- BeLiP (P4/nmm, tetragonal), 600 K: DFT-r2SCAN median speed of the phonons responsible for heat conduction along the easiest heat-flow direction 3.5 km/s, median relaxation time of heat-carrying phonons along the highest-κ direction 1.2 ps
- MgSrO<sub>2</sub> (Pnma, orthorhombic), 300 K: DFT-r2SCAN median v<sub>g</sub> of heat-carrying phonons along the direction of lowest κ 2.2 km/s, median heat-carrier lifetime in the least thermally conductive direction 7.8 ps
- MgRbP (P4/nmm, tetragonal), 300 K: r2SCAN+rVV10 median speed of the phonons responsible for heat conduction along the easiest heat-flow direction 1.9 km/s, median relaxation time of heat-carrying phonons along the highest-κ direction 14 ps
- TiGeO<sub>4</sub> (P2<sub>1</sub>/c, monoclinic), 300 K: DFT-r2SCAN median heat-carrier speed 4.4 km/s
- BaMn(AsO4)2 (C2/m), at 300 K: r2SCAN+U median speed of the phonons responsible for heat conduction along the easiest heat-flow direction 2.3 km/s, median relaxation time of heat-carrying phonons along the highest-κ direction 1.1 ps
- CsSmMnSe3 (Cmcm), at 600 K: r2SCAN+rVV10 median v<sub>g</sub> of heat-carrying phonons along the direction of lowest κ 1.1 km/s, median heat-carrier lifetime in the least thermally conductive direction 7.5 ps
- Ru<sub>3</sub>W (P-6m2, hexagonal), 300 K: DFT-r2SCAN median speed of the phonons responsible for heat conduction along the easiest heat-flow direction 1.7 km/s, median relaxation time of heat-carrying phonons along the highest-κ direction 12 ps
- IrGe (Pnma, orthorhombic), 300 K: DFT-r2SCAN median speed of the phonons responsible for heat conduction along the easiest heat-flow direction 1.9 km/s, median relaxation time of heat-carrying phonons along the highest-κ direction 8.2 ps
- Al<sub>4</sub>HfC<sub>4</sub> (P-3m1, trigonal), 600 K: DFT-r2SCAN median v<sub>g</sub> of heat-carrying phonons along the direction of lowest κ 3.8 km/s, median heat-carrier lifetime in the least thermally conductive direction 17 ps
- 1T-hafnium(IV) sulfide, 300 K: r2SCAN+rVV10 median v<sub>g</sub> of heat-carrying phonons along the direction of lowest κ 1.4 km/s, median heat-carrier lifetime in the least thermally conductive direction 82 ps
- CuBiS (P1, triclinic), 300 K: DFT-r2SCAN median v<sub>g</sub> of heat-carrying phonons along the direction of lowest κ 0.91 km/s, median heat-carrier lifetime in the least thermally conductive direction 2.4 ps
- ordered SnSe<sub>0.5</sub>S<sub>1.5</sub> (Cm, monoclinic), 300 K: r2SCAN+rVV10 median v<sub>g</sub> of heat-carrying phonons along the direction of lowest κ 1.3 km/s, median heat-carrier lifetime in the least thermally conductive direction 74 ps
- YSbS<sub>3</sub> (P2<sub>1</sub>/m, monoclinic), 300 K: r2SCAN+rVV10 median speed of the phonons responsible for heat conduction along the easiest heat-flow direction 1.9 km/s, median relaxation time of heat-carrying phonons along the highest-κ direction 10 ps
- AsP3 (Pm), at 300 K: r2SCAN+rVV10 median speed of the phonons responsible for heat conduction along the easiest heat-flow direction 2.5 km/s, median relaxation time of heat-carrying phonons along the highest-κ direction 6.3 ps
- GaScBa<sub>2</sub>Se<sub>5</sub> (Cmc2<sub>1</sub>, orthorhombic), 600 K: r2SCAN+rVV10 median speed of the phonons responsible for heat conduction along the easiest heat-flow direction 1.4 km/s, median relaxation time of heat-carrying phonons along the highest-κ direction 4.4 ps
- BiMgBa<sub>2</sub>As (Cmc2<sub>1</sub>, orthorhombic), 300 K: r2SCAN+rVV10 median speed of the phonons responsible for heat conduction along the easiest heat-flow direction 1.3 km/s, median relaxation time of heat-carrying phonons along the highest-κ direction 15 ps